orthorhombic PbCuTe$_2$O$_7$ (#57) | DFT-r2SCAN | absolute value of the spin moment μ$_S$ at the Cu site (SOC included) 0.66 Bohr magnetons
tetragonal Ta$_2$Ir$_2$InSb (#122) | DFT-r2SCAN | upper limit of the phonon spectrum 228 cm⁻¹ | highest LO phonon frequency at Γ 228 cm⁻¹ | mean vibrational frequency 151 cm⁻¹ | first-moment Debye temperature 290 K | maximum phonon gap 7 cm⁻¹ | zero-point vibrational energy (ZPVE) 28.2 meV/atom
tetragonal SiSe$_2$ (#115) | r2SCAN+rVV10 | energy above the ground-state hull 62 meV/atom | cohesion energy 3.85 eV per atom | crystal density 4.16 g/cm3 [lab value: SiSe2 (Ibam): density 3.65 g/cm³; SiSe2 (phase not stated): cohesive energy 3.61 eV per atom (heats of formation)]
monoclinic MgMoO$_4$ (#15), nanosheet, 2 layers | r2SCAN+D3(BJ)-ATM | cleaving energy 0.4 J/m2
rhombohedral Mo$_2$W$_5$ (#166) | HISS | calculated energy band gap 0.0 eV
trigonal SrScInCl$_6$ (#163) | r2SCAN+rVV10 | mean Bader charge on strontium atoms 1.64 e | mean Bader charge on scandium atoms 2.02 e | mean Bader charge on indium atoms 0.85 e | mean Bader charge on chlorine atoms -0.75 e
orthorhombic Ta$_3$W (#71) | EAM (force field) | mean atomic volume 17 A^3/atom
monoclinic La$_4$TiO$_4$Se$_4$ (#12) | DFT-r2SCAN | K/μ 1.89 | longitudinal wave velocity 4.57 km/s | shear sound velocity 2.55 km/s | mean sound velocity v$_m$ 2.83 km/s | Θ$_D$ 301 K | κ$_L$,min 0.68 W/(m K)
tetragonal Cu$_3$PS$_4$ (#121) | r2SCAN with spin–orbit coupling (remark: The undoped crystal's own electrons and holes change the coefficient by 10 μV/K or more up to 10¹⁸ per cm³ at 900 K, and the second set's often at heavier doping and lower temperature too. Those values hang on the gap, and on giving electrons and holes the same relaxation time. r2SCAN usually makes a gap too narrow. HSE06 gives these bands a gap of 2.11 eV) | intrinsic S at 600 K -126 uV/K | intrinsic S at 900 K -86 uV/K
Hg6SSeTe4 (P3m1) | Stillinger-Weber (force field) | lowest ω$_{opt}$(Γ) (< 0 if imaginary) 19.26 cm⁻¹
trigonal LaInCu$_2$O$_4$ (#164) | DFT-PBEsol | lowest ω$_{opt}$(Γ) (< 0 if imaginary) 27.11 cm⁻¹
triclinic Ac$_2$BiIrO$_8$ (#2) | DFT-r2SCAN | mean atomic volume 16 A^3/atom
monoclinic Tl$_2$MnHf$_2$Se$_6$ (#12), at 300 K | r2SCAN+rVV10 | cubic force at classical thermal amplitudes (% of harmonic) 21 | percent of heat-carrying phonon scattering due to four-phonon processes 14 | coherences' conductivity κ$_C$ as a percentage of total lattice thermal conductivity 18
Al8Fe4Tm (I4/mmm) | DFT-r2SCAN | average atomic basin volume of thulium from Bader analysis 15.2 Å^3 | average atomic basin volume of iron from Bader analysis 20.5 Å^3 | average atomic basin volume of aluminum from Bader analysis 11.3 Å^3
HfZr2TiO (P4/mmm) | DFT-r2SCAN | total spin magnetic moment with spin-orbit coupling 0.00 μB per formula unit
HoCu3Mn4O12 (Im-3) | r2SCAN+U | CIELAB lightness 55 | colour parameter a* 4 | b* -7 | C* value in CIELAB color space 8